Calculated properties

Within LDA, CuGaAl (F-43m) is found to have a D(E) averaged from about 0.2 eV below to about 0.2 eV above E_F of 0.286 states/eV per atom and a mean Fermi velocity ⟨v_F⟩ of 11.61 10⁵ m/s.
Within r²SCAN, BaAg2In6 (P4/mmm) is found to have a mean Bader charge on barium atoms of 1.28 e, a mean Bader charge on silver atoms of -0.50 e and a mean Bader charge on indium atoms of -0.05 e.
Within PET-MAD-S 1.6+D3(BJ) (machine-learned potential), CaGeF₆ (Fm-3m) is found to have a lowest q = 0 optical phonon frequency ν_opt (minus sign if imaginary) of -46.08 1/cm.
Rb₂MgGeTe₄ (I-42m) was studied in r²SCAN+rVV10, where its ΔE_f equals -0.86 eV/atom.
Within r²SCAN, Y₃MgN (Pm-3m) (remark: metallic, and in good metals electrons carry most of the heat) is found to have a κ_e (Wiedemann–Franz, 300 K) of 5.1 W/mK, a B/G ratio of 1.41, a compressional wave velocity of 5.81 km s⁻¹, a transverse elastic wave velocity v_t of 3.51 km s⁻¹, a mean sound speed of 3.88 km s⁻¹, a θ_D of 404 K and a κ_ph,min of 0.88 W/mK.
C₆H₈I₄Hg₂N₂ (P-1) was studied in rVV10, where its ΔE_f equals -0.24 eV/atom.
Na₂NbBr₆ (R-3) was studied in HSE06, where its size of the largest magnetic moment inside any niobium atomic sphere equals 0.70 μ_B.
Within r²SCAN, Sc2Ti2O5Se2 (I4/mmm) is found to have a ρ of 4.14 g/cm^3 and an energy of cohesion of 6.28 eV/atom.
Within HSE06 with spin–orbit coupling, electron transport in CdSb₂ (I4₁22) is found to have a maximum power factor divided by relaxation time at 300 K with a Seebeck coefficient magnitude of at least 100 μV/K of 2.1 ×10¹⁰ W/(m K² s), a maximum power factor divided by relaxation time at 600 K with a Seebeck coefficient magnitude of at least 100 μV/K of 9.5 ×10¹⁰ W/(m K² s) and a maximum power factor divided by relaxation time at 900 K with a Seebeck coefficient magnitude of at least 100 μV/K of 19 ×10¹⁰ W/(m K² s).
AuF₂ (Cmce) (T = 300 K) was studied in r²SCAN+rVV10, where its lattice thermal conductivity (k_L) equals 3.5 W/mK, its lattice thermal conductivity κ_pure of isotopically pure material equals 3.5 W/mK, its lattice thermal conductivity including grain-boundary scattering (100 nm grains) equals 3.1 W/mK, its lattice thermal diffusivity equals 1.4 mm²/s, its isochoric heat capacity per unit volume equals 2.52 MJ/(m³ K) and its heat-capacity-weighted anharmonic linewidth (% of frequency) equals 5.8.
LaBiSbO₆ (P2₁/c) was studied in r²SCAN+rVV10, where its calculated band-gap energy equals 1.36 eV.
Within RS-DDH, As substituting for O (site 1 of 4) in Ba2MgO3 (C2/c) (1 in 12) (remark: doubtful: the k-mesh, or the interpolation on it, may be too coarse) is found to have a calculated largest gap near E_F of 1.982 eV, a total magnetic moment per cell of 0.000 μ_B and a largest atomic spin magnetic moment of 0.000 μ_B.
Within r²SCAN with HSE06 band edges, magnesium on the copper site in CuBO₂ (I-42d) is found to have an E(0/1+) - E_VBM of 2.84 eV and an E_CBM - E(0/1+) of 0.07 eV.
Within r²SCAN, TiAs2 (Pnma) is found to have a bare plasma frequency ω_pl of 1.80 eV, an RMS Fermi velocity of 3.21 ×10⁵ m/s, a ρ_0λ product of 53.2 ×10⁻¹⁶ Ω m², an ω_p,min of 1.31 eV, a maximum Drude plasma frequency of 2.04 eV and a resistivity scaling figure of merit ρλ for the best axis of 41.4 ×10⁻¹⁶ Ω m².
K2Pb3(CO3)3F2 (P63/mmc) was studied in r²SCAN shifted to the HSE06 gap with spin–orbit coupling, where its absorption threshold for vertical transitions at α = 1 μm⁻¹ equals 4.61 eV, its calculated absorption onset relative to the band gap equals 0.32 eV, its absorption threshold for vertical transitions at α = 10 μm⁻¹ equals 4.64 eV, its absorption coefficient at 589 nm from direct transitions equals 0.00 per μm and its ideal solar cell efficiency for a 0.5 μm thick absorber with direct absorption only equals 0.0 %.
Within r²SCAN, Sc₆Te₂Se (C2/m) is found to have a shear modulus of 43 GPa and a tensile modulus of 109 GPa.